First-principles data

compound; symmetry; functional; real permittivity ε′ at 633 nm; ε″(633 nm)
BaCo2N2; I4/mcm; DFT-r2SCAN; 2.1; 15
CaPdZn2Ga; Imm2; DFT-r2SCAN; -14; 12